DFT results

crystal; symmetry; method; result
KBa4Sr3Bi3Te3; R3, rhombohedral; r2SCAN+rVV10; "unit cell volume (hexagonal axes) 1651 Å³; number of formula units Z 3"
CsYS4; P4/nbm, tetragonal; r2SCAN+rVV10; "cell volume (Z = 2) 302.8 Å³; volume per atom 25.23 Å³"